| Compound | Symmetry | Theory | Remark | Result |
|---|---|---|---|---|
| CuZn2GaO4 | Pmn21 | GGA-PBEsol | - | cell volume 187.8 Å³; number of atoms in the cell 16 |
| NiAuO₅N | P-1 | r2SCAN+rVV10 | - | unit-cell volume (64 atoms) 762.2 Å³ |
| IrZr | P4/mmm | PET-OMat-S (machine-learned potential) | - | volume of the unit cell 35.81 Å³; number of formula units Z 1 |
| cubic ZrSrO₃ | Pm-3m | PBE0 | - | unit cell volume 70.80 Å³; number of atoms in the cell 5; volume per atom 14.16 Å³ |
| YSc6InN8 | Pmm2 | GGA-PBE | - | cell volume (16 atoms) 194.3 Å³ |
| MnTe | F-43m | HSE06+D3 | - | volume of the conventional unit cell 244.0 Å³; number of atoms in the cell 8; volume per atom 30.50 Å³ |
| L10 NiMn | - | GGA-PBEsol | doubtful: it relaxed to a cell whose proportions differ from the given one's by over 8% | cell volume (Z = 1) 21.92 Å³ |
| NbCo5 | P-62m | HSE06 | doubtful: the cell isn't fully relaxed | unit cell volume (6 atoms) 74.34 Å³ |